First-principles data

Dy(10-10)/La2Si2O7(001) Schottky contact / r2SCAN+rVV10 with HSE06 band edges (remark: this method failed a lab check: a barrier's change between two metals on one substrate; 4f levels left out) / electron barrier height 1.95 eV / hole barrier height 5.00 eV
LaS(100)/HfGeO4(001) Schottky contact / r2SCAN+rVV10 with HSE06 band edges (remark: this method failed a lab check: a barrier's change between two metals on one substrate) / electron barrier height 1.20 eV / hole barrier height 5.04 eV